Computed values

Pt3Se8 (space group No. 148) was studied in r²SCAN+D3(BJ)-ATM, where its calculated band-gap energy equals 0.0 eV.